Calculated properties

CrB-type HfAl, temperature: 300, mass of: Al, mass: 90.0 by Boltzmann equation in r2SCAN, with Al's mass set to 90 (remark: without scattering by electrons; metallic, and in good metals electrons carry most of the heat; the lattice part leaves out scattering by electrons, so may be too high) -> b-axis lattice thermal conductivity at 300 K (BTE, r2SCAN) with the atomic mass of one element changed 5.77 W m⁻¹ K⁻¹, phonon thermal conductivity in the c direction at 300 K from the BTE with r2SCAN force constants and one element assigned a different mass 12.63 W m⁻¹ K⁻¹
YCrB4 (Pbam, no. 55), temperature: 300, mass of: B, mass: 70.0 by Boltzmann equation in r2SCAN, with B's mass set to 70 (remark: without scattering by electrons or spins) -> b-axis lattice thermal conductivity at 300 K (BTE, r2SCAN) with the atomic mass of one element changed 20.74 W m⁻¹ K⁻¹, phonon thermal conductivity in the c direction at 300 K from the BTE with r2SCAN force constants and one element assigned a different mass 20.12 W m⁻¹ K⁻¹